DFT results

| compound | space group | system | method | remark | result |
|---|---|---|---|---|---|
| C12H11ClN2O3 | P21 | - | r2SCAN+rVV10 | - | E_hull 304 meV/atom; cohesive energy 4.95 eV/atom; mass density 1.56 g/cm3 |
| AlCdCuTe3 | Cm | (010) facet, outermost layer AlCdCuTe3, subsurface AlCdCuTe3, from the bulk band edges | hybrid DFT (HSE06) | - | E_vac − E_VBM 5.18 eV |
| CuW4Ta5 | P4/mmm | (101) facet, thickness t = 12.6 Å | DFT (PBEsol) | - | surface formation energy 3.53 J/m2 |
| CsBiBrF3 | C2/m | - | r2SCAN shifted to the HSE06 gap | - | RI at 589 nm (vibration direction 3° from b) 1.77; refractive index at 589 nm for light polarized at 19° to a 1.77; refractive index at 589 nm at 28° to the c axis 1.86 |
| MoV2CrO6 | R3 | - | DFT (r2SCAN) | doubtful | electronic density of states near the Fermi level (within about 0.2 eV) 0.627 states/eV per atom; degree of spin polarisation around EF -26.19 %; maximum local spin moment 2.671 μ_B |
| Ni12Co3Mn | P4/mmm | - | HISS | - | calculated bandgap energy 0.00 eV |
| AlZnAu2Sr | I-4m2 | - | DFT (r2SCAN) | - | elastic stiffness C11 90.4 GPa; elastic stiffness C12 60.3 GPa; elastic stiffness C13 69.2 GPa; elastic stiffness C33 99.9 GPa; elastic stiffness C44 30.1 GPa; elastic stiffness C66 13.5 GPa |
| tetragonal TaRu (110) on a rhombohedral Y6WO12 (10-11) substrate | - | - | r2SCAN+rVV10 with HSE06 band edges | this method failed a lab check: a barrier's change between two metals on one substrate | ΦBn 0.27 eV; ΦBp 4.15 eV |